{"formula": "AuCrF6", "sg": "R-3", "xc": "r2SCAN+U", "gap slope with pressure [meV/GPa]": 5.8, "calculated gap slope with log volume [eV]": -0.27, "calculated least direct gap slope with log volume [eV]": -0.12, "log moment slope with log volume": -0.01, "hydrostatic bulk modulus [GPa]": 46.0}
{"formula": "(101̄)-oriented monoclinic Sc₄GeAs₂Se surface", "sg": "P2/m, monoclinic", "case": "Sc₂GeAs-terminated, with Sc₂AsSe beneath", "xc": "r2SCAN meta-GGA", "work function [eV]": 4.47}
{"formula": "orthorhombic GeBr₃Cl", "sg": "Pmn2₁, orthorhombic", "xc": "r2SCAN+rVV10", "energy above hull [meV/atom]": 11, "cohesive energy [eV/atom]": 2.74, "density [g/cm³]": 3.52}
{"formula": "tetragonal CoNi₈", "sg": "I4/mmm, tetragonal", "xc": "r2SCAN with spin–orbit coupling", "orbital moments (spins along c, Co) [μB]": 0.075, "orbital moments (spins along a, Co) [μB]": 0.073}
{"formula": "Hf3MoC4", "sg": "Pm-3m", "xc": "PBEsol+DMFT", "largest lasting moment of a d shell in the paramagnet [μB]": 0.140, "largest instantaneous moment of a d shell [μB]": 1.748, "mass enhancement of the quasiparticles": 1.057}
{"formula": "monoclinic K₂Na₂ZrSe₄", "sg": "C2/m, monoclinic", "xc": "DFT (PBEsol)", "energy of formation [eV per atom]": -1.15}
{"formula": "R3̄m KLaO₂(101̄4)/Fd3̄m Si(100) heterojunction", "xc": "r2SCAN+rVV10 with HSE06 band edges", "valence offset (film less substrate) [eV]": -3.72, "conduction offset (film less substrate) [eV]": 0.299}
{"formula": "Bi2Mg9Te6", "sg": "C2", "case": "light: 520, lifetime: 1, gap: HSE06, bands: semilocal", "xc": "a photovoltaic cell's simulation (drift-diffusion, with HSE06's gap and AMSET on r2SCAN's bands)", "cell efficiency under the laser at 520 nm [%]": 43.6, "open-circuit voltage under the laser at 520 nm [V]": 1.27, "short-circuit current per watt under the laser at 520 nm [mA/W]": 410, "fill factor under the laser at 520 nm [%]": 84}